Computed values

When In4PtCe (space group Cmcm) is calculated with r2SCAN, the N(EF) including spin-orbit coupling is 0.36 per eV per atom.
We ran r2SCAN on Sn2AlAuBa (space group I4mm) and found that its N(EF) including spin-orbit coupling is 0.33 per eV per atom.
We ran r2SCAN on PdNiSrSb2 (space group P4/nmm) and found that its N(EF) including spin-orbit coupling is 0.52 per eV per atom.
When W3CrS8 (space group P-6m2) is calculated with r2SCAN+rVV10, the N(EF) including spin-orbit coupling is 0.08 per eV per atom and the cohesive energy Ec including the spin-orbit interaction is 5.20 eV atom⁻¹.
We ran r2SCAN on WPt9Zn2 (space group P4/mmm) and found that its N(EF) including spin-orbit coupling is 0.62 per eV per atom and its cohesive energy Ec including the spin-orbit interaction is 5.08 eV atom⁻¹.
When Hf5Co4Pd (space group P4/mmm) is calculated with r2SCAN, the N(EF) including spin-orbit coupling is 0.56 per eV per atom.
When Mn2Te3 (space group C2/m) is calculated with r2SCAN+rVV10, the N(EF) including spin-orbit coupling is 0.31 per eV per atom.
When VPd6Au3 (space group P21/m) is calculated with r2SCAN, the N(EF) including spin-orbit coupling is 0.64 per eV per atom.
When Ni4Y2GeSb3 (space group P-4m2) is calculated with r2SCAN, the N(EF) including spin-orbit coupling is 0.45 per eV per atom.
When GaRh5Hf2B2 (space group P4/mbm) is calculated with r2SCAN, the N(EF) including spin-orbit coupling is 0.39 per eV per atom.
When Mg2Ir12Si7 (space group P-6) is calculated with r2SCAN, the N(EF) including spin-orbit coupling is 0.27 per eV per atom and the cohesive energy Ec including the spin-orbit interaction is 5.98 eV atom⁻¹.
When BiSn3Au4 (space group Cmmm) is calculated with r2SCAN, the N(EF) including spin-orbit coupling is 0.45 per eV per atom.
When Ir3La2Sb4 (space group Pnma) is calculated with r2SCAN, the N(EF) including spin-orbit coupling is 0.58 per eV per atom.
When Pd4TaMg (space group C2/m) is calculated with r2SCAN, the N(EF) including spin-orbit coupling is 0.49 per eV per atom.
We ran r2SCAN on VPd6Te (space group P4/mmm) and found that its N(EF) including spin-orbit coupling is 0.74 per eV per atom.
When BaIr4In2Sn4 (space group I-42m) is calculated with r2SCAN, the N(EF) including spin-orbit coupling is 0.03 per eV per atom.